Computed values

Formula & Space group & System & Functional & Remark & Result \\
\hline
TaMnNi2 & I4/mmm & - & RPA@PBEsol & doubtful: it includes the strain energy of another functional's geometry & formation energy -0.19 eV/atom \\
MgZnS2 & P-4m2 & holes & HSE06 + spin-orbit coupling & - & Seebeck coefficient at 900 K (doping 1e+18 per cm³) 785 μV/K; Seebeck coefficient at 900 K (doping 1e+19 per cm³) 587 μV/K; Seebeck coefficient at 900 K (doping 1e+20 per cm³) 390 μV/K; Seebeck coefficient at 900 K (doping 1e+21 per cm³) 201 μV/K \\
orthorhombic IrTaP & Pnma & - & AM05 & doubtful: it includes the strain energy of another functional's geometry & formation energy -0.74 eV/atom \\
orthorhombic Mn₅CoS₄ & Pmm2 & - & r2SCAN & the magnetic order is undecided & largest atomic moment 4.15 μB; magnetisation 0.50 T; size of the spin polarisation at Fermi level 18 %; lead of parallel spins over the best other order -103 meV per magnetic atom \\
cubic GaLiK₂F₆ & Fm3̄m & point defect Zn_Ga, 1/4 substitution & SCAN & - & theoretical widest gap near the Fermi level 6.947 eV; theoretical gap between filled and empty levels 0.000 eV \\
tetragonal NiYGe₃ & I4mm & - & r2SCAN & - & plasma frequency 4.76 eV; rms Fermi velocity 9.02 ×10⁵ m/s; resistivity times mean free path 20.1 ×10⁻¹⁶ Ω m²; lowest plasma frequency 2.59 eV; highest plasma frequency 5.54 eV; resistivity times mean free path along best axis 15.2 ×10⁻¹⁶ Ω m² \\
orthorhombic VZn₂N₃ & Cmc2₁ & - & r2SCAN+rVV10 & - & largest acousto-optic figure of merit for longitudinal sound 1.85 10⁻¹⁵ s³/kg; largest Brillouin figure n⁷p²/ρv 264.9 10⁻⁹ m² s/kg; change of the mean refractive index with pressure 0.79 10⁻³ per GPa; largest stress-optic coefficient 11.3 per TPa \\
ZrRh6Ga & P4/mmm & - & PBEsol & - & volume 14.3 Å³/atom \\
rhombohedral SnSc₂MgO₆ & R3 & - & r2SCAN & - & powder d 2.02 pm/V; largest d with pump and harmonic polarised alike 3.47 pm/V; Miller ratio 0.076 pm/V \\
rhombohedral VSc₃O₆ & R3̄ & - & r2SCAN+U & - & rms displacement along one axis at 298 K (Sc) 0.064 Å; rms displacement along one axis at 298 K (V) 0.060 Å; rms displacement along one axis at 298 K (O) 0.076 Å \\
orthorhombic ScCuSrSe₂S & Cmcm & T = 600 K & r2SCAN & - & median speed (heat carriers along the worst direction) 1.9 km/s; median lifetime (heat carriers along the worst direction) 6.6 ps \\
orthorhombic NpAuCsSe₃ & Cmcm & - & r2SCAN+rVV10 & - & energy above hull 0.0 meV/atom; cohesive energy 4.24 eV/atom; density 7.55 g/cm³; formation energy with spin-orbit coupling -1.295 eV/atom \\
triclinic Zr₃VP₈O₂₈ & P1 & - & r2SCAN & the magnetic order is undecided & magnetic moment 0.03 μB/atom \\
tetragonal Ag₂CaO₄ & I4₁/a & point defect Ni_Ca, μi fixed by the host's decomposition phases & r2SCAN with HSE06 band edges & - & formation energy with Fermi level at valence band top (charge +1) 1.28 eV; formation energy with Fermi level at valence band top (charge 0) 2.38 eV \\
rhombohedral BiCaSrBr & R3m & - & PET-MAD-S 1.6+D3(BJ) (machine-learned potential) & - & volume 34.2 Å³/atom \\
hexagonal In₆Sr₅ & P6̄m2 & - & r2SCAN & - & nearest neighbours (In–In) 2.96 Å; nearest neighbours (Sr–In) 3.24 Å \\
tetragonal CaSrTe₂ & P4/mmm & - & r2SCAN & without LO-TO splitting & highest zone-center phonon 144 cm-1 \\
tetragonal CdHgTe₂ & I4̄2d & p-type transport & HSE06 + spin-orbit coupling & - & Seebeck coefficient at 600 K (doping 1e+18 per cm³) 507 μV/K; Seebeck coefficient at 600 K (doping 1e+19 per cm³) 340 μV/K; Seebeck coefficient at 600 K (doping 1e+20 per cm³) 160 μV/K; Seebeck coefficient at 600 K (doping 1e+21 per cm³) 55 μV/K \\
tetragonal CrLuO₄ & I4₁22 & - & r2SCAN+U & - & mean on site force constant (Lu) 199 N/m; mean on site force constant (Cr) 729 N/m; mean on site force constant (O) 235 N/m \\
cubic Zn₂Ta₃N & P4₁32 & neutral point defect V_Ta, tantalum-rich environment & r2SCAN & - & formation energy 2.95 eV \\
tetragonal MgNaAs & P4/nmm & - & r2SCAN & - & theoretical least direct gap 1.70 eV \\
monoclinic ThCsBS₄ & P2₁/m & - & r2SCAN+rVV10 & - & field gradient Vzz (Cs) 7.42 ×10²¹ V/m²; field gradient's asymmetry (Cs) 0.27; quadrupole coupling size (Cs) 0.615 MHz; highest NQR line (Cs) 0.131 MHz; field gradient Vzz (Th) -29.7 ×10²¹ V/m²; field gradient's asymmetry (Th) 0.65 \\
tetragonal InMg₂CuS₄ & I4̄2m & T = 300 K & r2SCAN & - & lattice thermal conductivity within one 100 nm grain (a) 4.7 W/(m K); lattice thermal conductivity within one 100 nm grain (b) 4.7 W/(m K); lattice thermal conductivity within one 100 nm grain (c) 2.8 W/(m K) \\
CaSnAs2O8 & C2/m & - & HSE06 & - & theoretical smallest direct gap 4.454 eV \\
hexagonal Sn₂In₃RhLa₃ & P6̄2m & - & PET-OMat-S (machine-learned potential) & - & lowest optical phonon at the zone centre (negative if imaginary) 61.05 cm⁻¹ \\
Ca2SnS4 & Pnma & - & r2SCAN+rVV10 & - & percent change of axes for 1 percent of volume (a) 0.46; percent change of axes for 1 percent of volume (b) 0.35; percent change of axes for 1 percent of volume (c) 0.19 \\
monoclinic FeBi₃O₇ & P2₁ & - & r2SCAN+U & - & rms displacement along one axis at 298 K (Bi) 0.082 Å; rms displacement along one axis at 298 K (Fe) 0.080 Å; rms displacement along one axis at 298 K (O) 0.100 Å \\
Ti₀.₅₁Bi₀.₃₉Si₀.₁O₁.₈ glass & - & - & r2SCAN+rVV10 & a learned potential made the glass & density 5.929 g/cm³; Young's modulus 76.617 GPa; mean coordination of the cations 5.372; mean bond length 2.066 Å; formation energy -2.588 eV/atom \\
rocksalt tantalum(IV) carbide & - & dilute As impurity & r2SCAN & it replaces C & heat of solution at saturation 3.67 eV; change of volume 13.3 Å³ per solute atom \\
junction between Al₀.₆₈₇₅Ga₀.₃₁₂₅As₀.₅₆₂₅Sb₀.₄₃₇₅ and In₀.₆₂₅Al₀.₃₇₅As on a (001) InP substrate & - & - & HSE06 + spin-orbit coupling & - & electron barrier from the first layer into the second -0.626 eV; hole barrier from the first layer into the second 0.249 eV; theoretical first layer's gap 1.526 eV; theoretical second layer's gap 1.149 eV \\
orthorhombic AlBi₃O₆ & Cmc2₁ & (1 1 0) surface, outermost layer O, subsurface Bi, O and Al & r2SCAN & - & filled surface states above valence top 0.21 eV; tensile surface stress averaged over directions 0.0 N/m \\
rhombohedral Re₃WZr₂ & R3̄ & (011̄5) surface & r2SCAN & - & surface energy 3.10 J/m2 \\